DFT results

## Ac2 Cu1 O6 Ru1 (I4/m, tetragonal)
r2SCAN+U results
volume per atom: 12.9 Å³ per atom

## Hf2 In3 Ti1 (Cmmm, orthorhombic)
r2SCAN meta-GGA results
C11: 156 GPa
C12: 81.6 GPa
C13: 68.7 GPa
C22: 156 GPa
C23: 70.9 GPa
C33: 160 GPa

## S1 Sb2 Se2(0001) (R-3m, rhombohedral), terminated by Se over Sb, from the bulk band edges
r2SCAN+rVV10 results
CBM depth below vacuum: 4.96 eV

## Ag1 Cu1 Se3 Ti1 (P2_1/m, monoclinic)
r2SCAN meta-GGA results
Ag 4d orbital occupancy per atom: 9.9
centre of gravity of the occupied Ag 4d states with respect to the top of the valence band: -4.34 eV
Cu 3d orbital occupancy per atom: 9.7
centre of gravity of the occupied Cu 3d states with respect to the top of the valence band: -2.97 eV
Ti 3d orbital occupancy per atom: 2.7
centre of gravity of the occupied Ti 3d states with respect to the top of the valence band: -2.97 eV

## La2 Mg1 Mn1 O6 (R-3, rhombohedral)
r2SCAN+U results
energy above the convex hull: 0.0 meV atom⁻¹
ρ: 6.45 g/cm3

## YZrO3 (C2)
r2SCAN meta-GGA results
formation enthalpy: -3.57 eV atom⁻¹

## Zr6FeHg5 (Immm)
HSE06 hybrid DFT results
remark: doubtful: it includes the strain energy of another functional's geometry
formation enthalpy: -0.08 eV atom⁻¹

## Cl2 F2 Rb2 Zn1 (I4/mmm, tetragonal)
r2SCAN meta-GGA results
zz component of the Rb electric-field-gradient tensor in its principal axis system: 3.45 ×10²¹ V/m²
EFG asymmetry parameter η at the Rb site: 0.00
absolute value of eQV_zz/h at the rubidium nucleus: 11.1 MHz
highest Rb NQR frequency: 5.56 MHz
zz component of the Zn electric-field-gradient tensor in its principal axis system: -5.60 ×10²¹ V/m²
EFG asymmetry parameter η at the Zn site: 0.00

## Mo1 Nb2 Te6 (C2/m, monoclinic), +1% biaxial strain in the (100) plane
DFT-LDA results
theoretical band gap E_g: 0.00 eV

## Ni1 O6 Se2 (P2_1/c, monoclinic)
r2SCAN+U results
average Ni Bader charge: 1.59 e
average Se Bader charge: 2.11 e
average O Bader charge: -0.97 e

## Fe5Ga3Si2 (Cmcm)
r2SCAN meta-GGA results
theoretical band gap E_g: 0.00 eV

## Ge1 Nb1 Zr1 (I4/mmm, tetragonal)
r2SCAN meta-GGA results
perceptual lightness L*: 79
a* coordinate in CIELAB color space: 1
CIE b*: 5
chroma (C*_ab): 5

## La3 O7 Ta1 (Cmmm, orthorhombic)
r2SCAN meta-GGA results
energy above the convex hull: 25 meV atom⁻¹
cohesive energy E_c: 7.23 eV atom⁻¹
ρ: 6.97 g/cm3
energy of formation including the spin-orbit interaction: -3.621 eV atom⁻¹

## titanium(II) oxide (P-62m, hexagonal)
r2SCAN meta-GGA results
energy of the highest-frequency phonon mode: 76 meV

## AuCd-type MoPt
r2SCAN meta-GGA results
C11: 584 GPa
C12: 153 GPa
C13: 184 GPa
C22: 557 GPa
C23: 177 GPa
C33: 503 GPa

## Ca2 O6 Ta1 W1 (P2_1/m, monoclinic)
r2SCAN+U results
zz component of the Ta electric-field-gradient tensor in its principal axis system: 24.2 ×10²¹ V/m²
EFG asymmetry parameter η at the Ta site: 0.04
absolute value of eQV_zz/h at the tantalum nucleus: 1856 MHz
highest Ta NQR frequency: 398 MHz
zz component of the W electric-field-gradient tensor in its principal axis system: -21.1 ×10²¹ V/m²
EFG asymmetry parameter η at the W site: 0.09

## AgSn2 (Pnnm)
AM05 results
formation enthalpy: 0.07 eV atom⁻¹

## N4 Nb5 (R-3m, rhombohedral)
r2SCAN meta-GGA results
volume per atom: 11.7 Å³ per atom

## Ge1 Ni1 Zn1 (Imma, orthorhombic)
r2SCAN meta-GGA results
ρ: 7.359 g/cm3
mean nearest-neighbour (NN) spacing: 2.438 angstrom
cell parameter a: 5.296 angstrom
lattice parameter b: 5.718 angstrom
lattice constant c: 5.863 angstrom
mean distance between the germanium site and the 10 closest atoms: 2.663 angstrom

## K2 Ni2 Np1 S4 (C2/m, monoclinic)
r2SCAN meta-GGA results
volume per atom: 21.8 Å³ per atom

## Ra1 Se3 Sr2 (P-3m1, trigonal)
r2SCAN+rVV10 shifted to the HSE06 gap results
energy at which direct absorption first reaches 1 per micrometre: 3.38 eV
theoretical optical absorption onset relative to E_g: 0.44 eV
energy at which direct absorption first reaches 10 per micrometre: 3.58 eV
α at 589 nm (direct transitions only): 0.00 per μm
ideal solar cell efficiency for a 0.5 μm thick absorber with direct absorption only: 1.5 %

## Cu3O2 (R-3m)
r2SCAN meta-GGA results
ρ: 5.89 g/cm3
formation energy with respect to competing phases: 129 meV atom⁻¹
cohesive energy E_c: 3.96 eV atom⁻¹
DOS at E_F: 0.19 per eV per atom

## Hf3 N6 Ta2 V1 (P3m1, trigonal)
r2SCAN meta-GGA results
remark: doubtful
formation enthalpy: -1.54 eV atom⁻¹

## Cu2Al2TeS3 (C2), (11-1) surface, ending in Al over 2 S, from the bulk band edges
HSE06 hybrid DFT results
surface ionization potential: 5.88 eV

## Cr2 O6 V1 Zn1 (P1, triclinic)
r2SCAN+U and HSE06 results
remark: signs depend on the cell's orientation
piezoelectric constant d21: -2.1 pC/N
piezoelectric constant d22: 3.3 pC/N
piezoelectric constant d23: -0.5 pC/N
piezoelectric constant d24: -7.2 pC/N
piezoelectric constant d25: 0.9 pC/N
piezoelectric constant d26: -3.4 pC/N

## As2 Pt1 Y2 (P6_3mc, hexagonal)
r2SCAN meta-GGA results
absorptive part of the interband relative permittivity at 3 eV: 12
absorptive part of the interband relative permittivity at 5 eV: 9.5

## wurtzite gallium mononitride (P6_3mc, hexagonal), Se(N)
DD-RSH-CAM results
remark: further charges may be stable
E(+/0) - E_VBM: 3.60 eV
E_CBM - E(+/0): 0.03 eV

## ethenetetracarbonitrile (P2_1/c, monoclinic), at 1.5 GPa
PBEsol+D3(BJ) results
theoretical band gap E_g: 1.94 eV

## Mo1 Ti2 (I4/mmm, tetragonal)
r2SCAN meta-GGA results
T_MFA: 168 K
Weiss temperature: 168 K

## ordered Mg0.25Hg0.25Zn0.5S (I-42m, tetragonal), at 300 K
r2SCAN meta-GGA results
wavenumber below which modes carry 50% of the heat in a polycrystal with 100 nm grains: 72 cm-1
wavenumber below which modes carry 90% of the heat in a polycrystal with 100 nm grains: 135 cm-1

## ordered EuCo2Ge0.5Si1.5 (P4mm, tetragonal)
r2SCAN meta-GGA results
formation enthalpy: -0.54 eV atom⁻¹

## Os1 V8 (I4/mmm, tetragonal)
r2SCAN meta-GGA results
DOS at the Fermi level: 1.23 per eV per atom